{"compound": "CrVMoO7", "space_group": "#2", "method": "r2SCAN+U", "net magnetic moment μ [μB/atom]": 0.00}
{"compound": "Pa(HPO3)2", "space_group": "#164", "method": "HSE06", "calculated E_g [eV]": 3.54}
{"compound": "potassium europium double molybdate", "space_group": "#2", "method": "r2SCAN", "mean atomic volume [A^3/atom]": 14.5}
{"compound": "Ag3PS4", "space_group": "Pmn21", "system": "S vacancy, site 4b at 0.22 0.66 0.57", "method": "r2SCAN with HSE06 band edges", "remark": "further charges may be stable", "ZPL energy for electron capture by the +1 charge state [eV]": 1.82, "d_FC (electron capture, initial charge state +1) [eV]": 0.90, "average phonon energy for electron capture in charge state +1 [meV]": 31, "classical electron capture barrier ΔE_b (initial charge +1) [eV]": 0.23, "emission maximum assuming radiative electron capture by a center of charge +1 [eV]": 0.92, "photoluminescence linewidth at 300 K for recombination of a conduction-band electron with the defect in charge state +1 [eV]": 0.54}
{"compound": "TaVIr2", "space_group": "#119", "system": "same cell size and shape as TaCoIr2", "method": "r2SCAN", "mean NN distance [Å]": 2.688, "⟨d_NN⟩ (V site, 12-fold coordination) [Å]": 2.704}
{"compound": "Rb5Fe3O6", "space_group": "#122", "method": "r2SCAN+U and HSE06", "high-frequency relative permittivity": 3.27, "ionic dielectric constant ε_ion": 7.37, "refractive index n": 1.81, "birefringence Δn": 0.015, "electronic zero-frequency reflectivity R(0)": 0.083, "optical polarizability [Å³ per formula unit]": 28.6}
{"compound": "film of I4/mmm Nd2O2Te(103) on F-43m AlP(110)", "method": "r2SCAN+rVV10 with HSE06 band edges", "remark": "4f levels left out", "valence-band offset (Nd2O2Te minus AlP) [eV]": 0.559, "conduction-band offset (Nd2O2Te minus AlP) [eV]": 0.467}
{"compound": "Th3PaC4", "space_group": "#123", "method": "r2SCAN+rVV10", "E_form [eV/atom]": -0.46}